First-principles data

Task: estimate the r²SCAN result for HfV2Mo (space group Immm).
Answer: cell volume V (8 atoms) 131.4 Å³ and volume per atom 16.42 Å³

Q: What does r²SCAN+rVV10 give for CsInO2 (space group I-42d)?
A: The cell volume V is 328.2 Å³ and the number of atoms in the cell is 16.

Q: What does r²SCAN+rVV10 give for C7H3Li2NO4 (space group C2/c)?
A: The cell volume V (Z = 8) is 1409 Å³ and the volume per atom is 10.36 Å³.

Task: estimate the PBE+D3(BJ) result for TiPI (space group P3m1).
Answer: cell volume V (Z = 1) 68.61 Å³

Q: What does GGA-PBEsol give for cubic perovskite CsCdF3 (space group Pm-3m)?
A: The cell volume V (Z = 1) is 88.99 Å³.

Q: What does r²SCAN+D3(BJ) give for MoReTe4 (space group Cm)?
A: The cell volume V (Z = 2) is 308.6 Å³ and the volume per atom is 25.72 Å³.

Q: What does GGA-PBEsol give for IrRu3 (space group Cmmm)?
A: The cell volume V is 108.2 Å³, the number of atoms in the cell is 8 and the volume per atom is 13.53 Å³.

Q: What does GGA-PBE give for Ir4GeSi3 (space group R3)?
A: The cell volume V (hexagonal axes) is 333.7 Å³, the number of formula units Z is 3 and the volume per atom is 13.91 Å³.

Q: What does r²SCAN+rVV10 give for RbScTe2 (space group R-3m)?
A: The cell volume V (hexagonal axes, Z = 3) is 403.3 Å³.

Q: What does r²SCAN give for Sr2Ac3PaN6 (space group C2/m)?
A: The cell volume V (24 atoms) is 461.5 Å³.

Task: estimate the PET-OMat-S (machine-learned potential) result for Li2Pt (space group P6/mmm).
Answer: cell volume V 40.57 Å³ and number of formula units Z 1

Task: estimate the r²SCAN+rVV10 result for Hg2BeTe3 (space group Cc).
Answer: cell volume V 716.4 Å³ and number of atoms in the cell 24

Task: estimate the LAK result for monoclinic La2Ti2O7.
Answer: cell volume V (44 atoms) 576.8 Å³ and volume per atom 13.11 Å³

Task: estimate the r²SCAN result for WMnPt4 (space group P4/mmm).
Answer: cell volume V (6 atoms) 90.42 Å³

Q: What does HSE give for Ga13C2 (space group R-3m)?
A: The cell volume V (hexagonal axes, Z = 3) is 888.6 Å³.

Task: estimate the LDA result for TiSnSe4 (space group P3m1).
Answer: cell volume V (6 atoms) 136.8 Å³

Q: What does r²SCAN give for B2 TiFe?
A: The cell volume V (Z = 1) is 25.32 Å³ and the volume per atom is 12.66 Å³.

Task: estimate the r²SCAN+U result for Cs2Li2PuO4 (space group C2/m).
Answer: cell volume V 297.9 Å³ and number of atoms in the cell 18

Q: What does GGA-PBE give for Nowotny–Juza LiZnAs?
A: The cell volume V is 213.0 Å³ and the number of atoms in the cell is 12.

Task: estimate the r²SCAN+SOC result for Ga3AlSbP2N (space group Pmm2).
Answer: cell volume V (8 atoms) 152.4 Å³

Q: What does r²SCAN+rVV10 give for cryolithionite (Na3Li3Al2F12)?
A: The cell volume V is 1715 Å³ and the number of formula units Z is 8.

Task: estimate the HSE result for ZnSc2GeN4 (space group I-42m).
Answer: cell volume V (16 atoms) 207.6 Å³

Q: What does GGA-PBEsol give for MoTc2B2 (space group C2/m)?
A: The cell volume V is 215.4 Å³ and the number of formula units Z is 4.

Task: estimate the r²SCAN result for YRe3B2 (space group P6/mmm).
Answer: cell volume V (6 atoms) 82.80 Å³